1. GaSeI (C2/m): HSE06+D3(BJ) conventional cell volume 357.3 Å³, number of atoms in the cell 12, volume per atom 29.77 Å³
2. zinc-blende ZnS: LDA conventional cell volume (8 atoms) 149.6 Å³, volume per atom 18.71 Å³
3. Li2TlSb (Fm-3m): r2SCAN conventional cell volume (Z = 4) 348.2 Å³, volume per atom 21.76 Å³
4. cubic K2LiAlF6 (Fm-3m): r2SCAN conventional cell volume 477.6 Å³, number of atoms in the cell 40
5. wurtzite gallium monophosphide (P63mc): PBE conventional cell volume 85.20 Å³, number of atoms in the cell 4
6. hexagonal lithium strontium orthophosphate: HSE06 conventional cell volume (Z = 2) 182.4 Å³
7. Al2CaS4 (Fd-3m): PET-OMAD-S+D3(BJ) (machine-learned potential) conventional cell volume (56 atoms) 1127 Å³
8. zinc titanium nitride (Cc): r2SCAN conventional cell volume 574.1 Å³, number of atoms in the cell 48
9. Ag2CoSn (F-43m): MACE-MPA-0 (machine-learned potential) conventional cell volume 270.1 Å³, number of formula units Z 4, volume per atom 16.88 Å³
10. ordered SrS0.5Se0.5 (R-3m): r2SCAN-L conventional cell volume (hexagonal axes, 12 atoms) 347.0 Å³
11. FeCrRh2O6 (R3): r2SCAN+U conventional cell volume (hexagonal axes, 30 atoms) 308.1 Å³
12. ordered PbSe0.5S0.5 (P-4m2): SevenNet-0 (machine-learned potential) conventional cell volume 152.0 Å³, number of atoms in the cell 4
13. Ir3Pt4Cu (P4/mmm): r2SCAN conventional cell volume (8 atoms) 115.5 Å³
14. Pb4GeSTe4 (I4mm): PBEsol conventional cell volume 617.4 Å³, number of atoms in the cell 20
15. Pa4C3 (R-3m): r2SCAN conventional cell volume (hexagonal axes) 369.6 Å³, number of formula units Z 3
16. BiMoS3 (P1): r2SCAN+rVV10 conventional cell volume (Z = 14) 1576 Å³, volume per atom 22.51 Å³
17. NiAs2S4 (C2/m): r2SCAN+rVV10 conventional cell volume (Z = 4) 583.8 Å³, volume per atom 20.85 Å³
18. Hf2VTaSi4 (Pmmm): PBE conventional cell volume 128.0 Å³, number of formula units Z 1
19. K2NpSbSe4 (P2/m): r2SCAN+rVV10 conventional cell volume 237.0 Å³, number of atoms in the cell 8, volume per atom 29.63 Å³
20. SnSe2S (P21/m): r2SCAN+rVV10 conventional cell volume (Z = 2) 208.2 Å³
21. LiSn (Pm-3m): r2SCAN conventional cell volume 40.10 Å³, number of formula units Z 1, volume per atom 20.05 Å³
22. cubic perovskite strontium tin oxide: PBE conventional cell volume (Z = 1) 70.95 Å³
23. NbVRe2 (Fm-3m): PBE conventional cell volume 243.7 Å³, number of atoms in the cell 16, volume per atom 15.23 Å³
24. Pd2PtNi5 (Cmmm): EAM (force field) conventional cell volume (16 atoms) 197.6 Å³
25. Sc2ZrInN (P4/mmm): r2SCAN conventional cell volume 89.24 Å³, number of formula units Z 1
26. KAgIn2S4 (I-42m): r2SCAN+rVV10 conventional cell volume (16 atoms) 431.4 Å³, volume per atom 26.96 Å³
27. Ag2VI3O11 (Pbca): HSE06+D3 conventional cell volume 1899 Å³, number of formula units Z 8
28. Ca5MgIn4 (P4/mmm): r2SCAN conventional cell volume 288.0 Å³, number of atoms in the cell 10
29. Ti2Nb3N5 (R-3m): MACE-MPA-0 (machine-learned potential) conventional cell volume (hexagonal axes) 310.5 Å³, number of formula units Z 3
30. Fe5Al3 (Cmmm): LDA conventional cell volume 172.6 Å³, number of atoms in the cell 16, volume per atom 10.79 Å³
31. CaRuIrSi2 (I-4m2): HSE06 conventional cell volume 166.7 Å³, number of formula units Z 2
32. Sr3GeN3 (R-3): r2SCAN conventional cell volume (hexagonal axes, 42 atoms) 795.1 Å³